[HSE06] Cs2AgBiBr6 (space group Fm-3m): cell volume = 1485 Å³, number of atoms in the cell = 40
[HSE06] Ca₂MoO₅ (space group I4mm, #107): cell volume = 303.3 Å³, number of formula units Z = 2, volume per atom = 18.96 Å³
[HSE06] BaMnFeP₂ (space group I4̄m2, #119) (remark: doubtful: the cells may be in different spin or electronic states, so their differences needn't come from the stated change): cell volume (10 atoms) = 209.2 Å³, volume per atom = 20.92 Å³
[PBEsol] PbVO₂H (space group P4/mmm, #123): cell volume = 56.27 Å³, number of atoms in the cell = 5